Calculated properties

compound, symmetry, theory, mean bond length between the Pb site and its 4 nearest neighbours [Å]
Pb3ZnS3Te, "Pm, #6", r²SCAN, 2.935